Calculated properties

AgCuAl2Te4 in I-42m, tellurium self-interstitial (Te_{i}), Δμ at the growth limit of lowest defect ΔH_f | r²SCAN+rVV10 with HSE06 band edges | formation energy in the +2 charge state with the Fermi level at the valence band maximum: 1.99 eV | formation energy in the +1 charge state with the Fermi level at the valence band maximum: 1.78 eV | formation energy in the 0 charge state with the Fermi level at the valence band maximum: 2.23 eV | formation energy in the -1 charge state with the Fermi level at the valence band maximum: 3.84 eV | formation energy in the -2 charge state with the Fermi level at the valence band maximum: 5.31 eV
VPd6In in P4/mmm, external pressure of 5 GPa | r²SCAN+D3(BJ) | average DOS within approximately ±0.2 eV of the Fermi level: 0.585 states/eV per atom | near-E_F spin polarization: 40.51 % | highest spin moment of any atom: 1.383 Bohr magnetons
BaGa2Bi2 in I4/mmm | r²SCAN+rVV10 | mean atoms-in-molecules (AIM) basin volume for Ba: 28.6 Å3 | mean atoms-in-molecules (AIM) basin volume for Ga: 22.7 Å3 | mean atoms-in-molecules (AIM) basin volume for Bi: 35.9 Å3
zinc-blende AlSb(110)/monoclinic SrBi2O4(100) heterojunction | r²SCAN+rVV10 with HSE06 band edges | band offset VBM(AlSb) − VBM(SrBi2O4): 3.39 eV | band offset CBM(AlSb) − CBM(SrBi2O4): 1.41 eV
Sr2SnBi4 in I4/mmm | r²SCAN+rVV10 | Bi 6p orbital occupancy per atom: 3.6 | mean energy of the filled bismuth 6p states measured from the Fermi level: -2.37 eV
CuSnIrS4 in Imma | r²SCAN+SOC (remark: The undoped crystal's own electrons and holes change the coefficient by 10 μV/K or more up to 10¹⁹ per cm³ at 900 K, and the second set's often at heavier doping and lower temperature too. Those values hang on the gap, and on giving electrons and holes the same relaxation time. r2SCAN usually makes a gap too narrow. HSE06 gives these bands a gap of 1.54 eV) | thermoelectric power of the undoped crystal parallel to the a axis at 600 K: -740 μV/K | thermoelectric power of the undoped crystal parallel to the a axis at 900 K: -542 μV/K | intrinsic S_bb(600 K): 171 μV/K | intrinsic S_bb(900 K): -34 μV/K | intrinsic c-axis thermopower at 600 K: -663 μV/K | intrinsic c-axis thermopower at 900 K: -506 μV/K
La3Mn2N6 in I4/mmm | r²SCAN | unscreened intraband plasma energy: 2.67 eV | minimum unscreened plasma energy over polarizations: 0.26 eV | lowest bulk plasmon energy: 12.28 eV | fraction of incident sunlight absorbed by an opaque specimen: 64 % | daylight transmission at 10 nm thickness: 47 % | spectral width of the indefinite-permittivity range: 0.58 eV
Zn4O3S in I-42m, holes | r²SCAN+SOC | Seebeck coefficient at 300 K and a carrier concentration of 1e+18 cm⁻³: 674 μV/K | Seebeck coefficient at 300 K and a carrier concentration of 1e+19 cm⁻³: 476 μV/K | Seebeck coefficient at 300 K and a carrier concentration of 1e+20 cm⁻³: 281 μV/K | Seebeck coefficient at 300 K and a carrier concentration of 1e+21 cm⁻³: 112 μV/K